Q: What does r2SCAN+rVV10 give for FeCoSe3 in Pca2_1, orthorhombic?
A: The cell volume (Z = 4) is 397.0 Å³.

Q: What does HSE06 give for Zn3SeS2 in Cmc21?
A: The conventional cell volume is 504.0 Å³ and the number of formula units Z is 4.

Task: estimate the PBEsol result for IrRh2Ni in I-4m2, tetragonal.
Answer: volume of the conventional unit cell 103.4 Å³ and number of formula units Z 2

Q: What does revTPSS give for RDP (RbH2PO4) in I-42d, tetragonal?
A: The conventional cell volume (Z = 4) is 432.6 Å³.

Q: What does r2SCAN+rVV10 give for B2O3 in P6_3/m, hexagonal?
A: The volume of the unit cell is 219.8 Å³ and the number of atoms in the cell is 20.

Q: What does BEEF-vdW give for Sc4Ni3Mg in Im-3m, cubic?
A: The unit-cell volume is 277.6 Å³, the number of atoms in the cell is 16 and the volume per atom is 17.35 Å³.

Q: What does r²SCAN give for IrPtZn5 in P4/mmm?
A: The cell volume V (Z = 1) is 106.2 Å³.

Task: estimate the r²SCAN result for Ca2SiP4 in I-42d, tetragonal.
Answer: conventional cell volume (28 atoms) 623.6 Å³

Task: estimate the r2SCAN+D3(BJ) result for Ca2NF in Fd-3m.
Answer: unit-cell volume (64 atoms) 962.8 Å³

Q: What does PBEsol give for orthorhombic PbSrO3?
A: The cell volume (20 atoms) is 293.8 Å³.

Q: What does PBE give for W2MoTa2HfC6 in Pm, monoclinic?
A: The unit-cell volume (Z = 1) is 131.4 Å³.

Q: What does PBEsol give for AlInPSb in Pmmm, orthorhombic?
A: The unit cell volume is 83.18 Å³ and the number of formula units Z is 1.

Task: estimate the r2SCAN+rVV10 result for TaNF in Pmmn, orthorhombic.
Answer: volume of the unit cell 75.42 Å³, number of formula units Z 2 and volume per atom 12.57 Å³

Q: What does WC give for Sn3SeTe2 in P-3m1?
A: The volume of the unit cell (Z = 1) is 175.8 Å³.

Task: estimate the LDA result for CsAgSnCl6 in P312.
Answer: volume of the conventional unit cell 284.6 Å³ and number of atoms in the cell 9

Task: estimate the EAM (force field) result for AgPd5 in P4/mmm, tetragonal.
Answer: volume of the conventional unit cell 90.43 Å³ and number of atoms in the cell 6

Task: estimate the LDA result for Ga2AgLiSe4 in I-4, tetragonal.
Answer: unit cell volume (16 atoms) 367.5 Å³

Q: What does r²SCAN give for Zn2MgTe3 in Cm, monoclinic?
A: The cell volume (24 atoms) is 725.8 Å³.

Q: What does r²SCAN give for Cu10ScLa in Pmmm, orthorhombic?
A: The unit cell volume (12 atoms) is 175.0 Å³.

Task: estimate the r²SCAN result for Pt3CoTl2Se6 in P-3m1, trigonal.
Answer: unit-cell volume 263.4 Å³ and number of atoms in the cell 12

Task: estimate the SevenNet-0 (machine-learned potential) result for KGaO2 in P6_3/mmc, hexagonal.
Answer: volume of the conventional unit cell (8 atoms) 116.5 Å³

Task: estimate the r2SCAN+rVV10 result for C32H32N2O4S4 in P-1.
Answer: unit-cell volume 727.4 Å³ and number of atoms in the cell 74

Q: What does PET-MAD-S 1.6 (machine-learned potential) give for NbTiN2 in P-3m1, trigonal?
A: The conventional cell volume (8 atoms) is 80.70 Å³.

Q: What does SCAN give for Zn3SnTe4 in P-43m, cubic?
A: The unit-cell volume is 256.5 Å³, the number of formula units Z is 1 and the volume per atom is 32.07 Å³.